Computed values

| formula | symmetry | method | bare plasma frequency ω_pl [eV] | root mean square (RMS) electron velocity on the Fermi surface [×10⁵ m/s] | bulk resistivity × electron mean free path [×10⁻¹⁶ Ω m²] | lowest Drude plasma frequency [eV] | Drude plasma energy (maximum over directions) [eV] | product of resistivity and electron mean free path along the most favourable axis [×10⁻¹⁶ Ω m²] |
|---|---|---|---|---|---|---|---|---|
| Sr₃RhTi₂O₉ | P4/mmm | DFT (r2SCAN) | 2.07 | 3.82 | 45.7 | 0.04 | 2.54 | 30.5 |